Simulation summary

When C8Hf5Ta7 (#160) is calculated with r2SCAN, the cell volume V (hexagonal axes, Z = 3) is 806.4 Å³.

We ran MACE-MPA-0 (machine-learned potential) on B2Cr2Ni (#71) and found that its cell volume V (10 atoms) is 87.30 Å³.

We ran PBE on Be4CrTa (#194) and found that its cell volume V (24 atoms) is 245.3 Å³ and its volume per atom is 10.22 Å³.

When CoSn3F3 (Pm-3m) is calculated with r2SCAN+rVV10, the cell volume V (Z = 1) is 119.1 Å³ and the volume per atom is 17.02 Å³.

We ran r2SCAN on Hf2WAg (P4/mmm) and found that its cell volume V (4 atoms) is 76.34 Å³.

When SrAs3 (C2/m) is calculated with HISS, the cell volume V (Z = 4) is 411.6 Å³.

When tetragonal Si2W (#139) is calculated with PBE, the cell volume V is 82.26 Å³ and the number of formula units Z is 2.

When TaGe2 (P6222) is calculated with PW91, the cell volume V is 149.2 Å³ and the number of formula units Z is 3.